When V4CrAl (P2/m) is calculated with r2SCAN, the states at the Fermi level is 0.79 per eV per atom.
When orthorhombic La2AuGe3 (Imm2) is calculated with r2SCAN, the states at the Fermi level is 0.55 per eV per atom.
We ran r2SCAN on monoclinic WCo2Ni6 (C2/m) and found that its states at the Fermi level is 0.97 per eV per atom.
We ran r2SCAN on orthorhombic Pd5Al (Pnma) and found that its states at the Fermi level is 0.55 per eV per atom.